First-principles data

formula	space group	functional	remark	result	expt.
MgTeO4	Pbcn	r2SCAN	-	hull distance 35 meV per atom; cohesive energy per atom 4.30 eV/atom; density 5.25 g/cm³; DFT+SOC formation energy -1.729 eV/atom	-
Li2SrBe4O6	P4/ncc	r2SCAN	-	hull distance 0.0 meV per atom; cohesive energy per atom 5.62 eV/atom; density 3.41 g/cm³	-
CsTlZnI4	P2_1/m, No. 11	r2SCAN+rVV10	-	hull distance 0.0 meV per atom; cohesive energy per atom 2.56 eV/atom; density 5.23 g/cm³; DFT+SOC formation energy -1.001 eV/atom	-
CaCl2·H2O	Pnma, No. 62	r2SCAN+rVV10	-	hull distance 0.0 meV per atom; cohesive energy per atom 4.02 eV/atom; density 2.39 g/cm³	CaCl2(H2O)1 (phase not stated): density = 2.24 g/cm³ (298 K)
Mn3NpO6F2	C2/m, No. 12	r2SCAN+U	-	hull distance 98 meV per atom; density 6.01 g/cm³	-
Na3LiMo2O8·6H2O	R3c, No. 161	r2SCAN	-	hull distance 1 meV per atom; cohesive energy per atom 4.20 eV/atom; density 2.50 g/cm³	-
K4Er3ScO8	R-3m, No. 166	r2SCAN	-	hull distance 11 meV per atom; density 5.72 g/cm³	-
KGd(SeO4)2	P-3m1, No. 164	r2SCAN	-	hull distance 0.0 meV per atom; cohesive energy per atom 4.37 eV/atom; density 3.77 g/cm³	-
ordered Rb0.5K0.5LiTe	P4mm, No. 99	r2SCAN+rVV10	-	hull distance 4 meV per atom; cohesive energy per atom 2.92 eV/atom; density 3.55 g/cm³; DFT+SOC formation energy -1.246 eV/atom	-
Sr2BiRuO6	P2_1/c, No. 14	r2SCAN	-	hull distance 23 meV per atom; cohesive energy per atom 4.96 eV/atom; density 6.77 g/cm³; DFT+SOC formation energy -1.990 eV/atom	-
Tl4Pa3NpO12	Im-3m	r2SCAN	-	hull distance 15 meV per atom; cohesive energy per atom 6.14 eV/atom; density 9.70 g/cm³; DFT+SOC formation energy -2.831 eV/atom	-
Rb2CuNiCl6	I4/mmm, No. 139	r2SCAN+U	-	hull distance 35 meV per atom; density 3.51 g/cm³	-
KHgI3·H2O	Pna21	r2SCAN+rVV10	-	hull distance 0.0 meV per atom; cohesive energy per atom 2.65 eV/atom; density 4.71 g/cm³; DFT+SOC formation energy -0.952 eV/atom	-
C8H24AsInSi2	P-1, No. 2	r2SCAN+rVV10	-	hull distance 79 meV per atom; cohesive energy per atom 3.89 eV/atom; density 1.68 g/cm³	-
Li2In2Te3S	C2	r2SCAN+rVV10	-	hull distance 12 meV per atom; cohesive energy per atom 3.22 eV/atom; density 4.59 g/cm³; DFT+SOC formation energy -0.825 eV/atom	-
SrPtO3	P6_3mc, No. 186	r2SCAN	-	hull distance 67 meV per atom; cohesive energy per atom 4.85 eV/atom; density 7.57 g/cm³; DFT+SOC formation energy -1.669 eV/atom	-
Cs2LiCrI6	P-3m1, No. 164	r2SCAN+U+rVV10	-	hull distance 0.0 meV per atom; density 4.71 g/cm³; DFT+SOC formation energy -1.233 eV/atom	-
C12H8Cl2CoN4S2	P-1, No. 2	r2SCAN+rVV10	-	hull distance 341 meV per atom; cohesive energy per atom 4.98 eV/atom; density 1.85 g/cm³	-
Cs2Cd2SnTe4	C2/m, No. 12	r2SCAN+rVV10	-	hull distance 19 meV per atom; cohesive energy per atom 2.76 eV/atom; density 5.49 g/cm³; DFT+SOC formation energy -0.781 eV/atom	-
TlNdBr4	C2/c	r2SCAN+rVV10	4f levels left out	hull distance 102 meV per atom; density 4.78 g/cm³; DFT+SOC formation energy -1.665 eV/atom	-
Rb5PSe4F2	Amm2, No. 38	r2SCAN+rVV10	-	hull distance 84 meV per atom; cohesive energy per atom 3.28 eV/atom; density 3.43 g/cm³	-
Cd2SiF8	C2/m, No. 12	r2SCAN	-	hull distance 48 meV per atom; cohesive energy per atom 4.14 eV/atom; density 4.90 g/cm³	-
SrMn2V2O8	I4_1cd, No. 110	r2SCAN+U	-	hull distance 0.0 meV per atom; density 4.23 g/cm³	-
Rb3Sc(PO4)2	P-3m1, No. 164	r2SCAN	-	hull distance 0.0 meV per atom; cohesive energy per atom 5.31 eV/atom; density 3.83 g/cm³	-
Li3FeRhO5	P-1, No. 2	r2SCAN+U	-	hull distance 13 meV per atom; density 4.78 g/cm³	-
NaTm(CO3)2	C2/c, No. 15	r2SCAN	4f levels left out	hull distance 0.0 meV per atom; density 4.39 g/cm³	-
K2Cr2USe6	C2/m, No. 12	r2SCAN+rVV10	-	hull distance 22 meV per atom; cohesive energy per atom 4.11 eV/atom; density 5.05 g/cm³; DFT+SOC formation energy -1.246 eV/atom	-
monoclinic InPO4·2H2O	-	r2SCAN	-	hull distance 0.0 meV per atom; cohesive energy per atom 4.34 eV/atom; density 3.30 g/cm³	density = 3.294 g/cm³ (β, monoclinic, calculated from X-ray cell)
NbHTeS	R3m, No. 160	r2SCAN+rVV10	-	hull distance 4 meV per atom; cohesive energy per atom 4.45 eV/atom; density 6.03 g/cm³; DFT+SOC formation energy -0.771 eV/atom	-
Na2Ti2Sb2O	I4/mmm, No. 139	r2SCAN	-	hull distance 0.0 meV per atom; cohesive energy per atom 4.03 eV/atom; density 4.65 g/cm³; DFT+SOC formation energy -1.255 eV/atom	-
C9H8MnO6	P2_1, No. 4	r2SCAN+rVV10	-	hull distance 181 meV per atom; cohesive energy per atom 5.15 eV/atom; density 1.96 g/cm³	-
LiVH4P4O14	P-1, No. 2	r2SCAN+U+rVV10	-	hull distance 13 meV per atom; density 2.73 g/cm³	-